Computed values

AlCu<sub>2</sub>BS<sub>4</sub> in I-4, tetragonal, temperature: 100; r2SCAN+rVV10; lattice thermal conductivity along c at 100 K by the Boltzmann equation in r2SCAN 39.19 W/(m K)